First-principles data

V4WRu, (110) film, about 8 Å thick, with osmium in place of the outermost ruthenium
functional: LDA
mean density of states in a window of roughly ±0.2 eV centred on E_F: 0.982 states/eV per atom

Mn3Al2Ge [Cmmm]
functional: PBEsol
current-weighted electron mean free path at 300 K: 4.5 nm
absolute value of the transport spin polarization: 0.0 %